First-principles data

Task: estimate the r²SCAN+rVV10 result for Ca4LaTe5 (space group I4/mmm) (remark: 100% if the elements aren't told apart).
Answer: percentage of total facet area from the dominant form in the equilibrium morphology 65 %

Q: What does DFT (r2SCAN) give for CoFeV₂Zr₂ (space group No. 38) (remark: 36% if the elements aren't told apart)?
A: The percentage of total facet area from the dominant form in the equilibrium morphology is 26 %.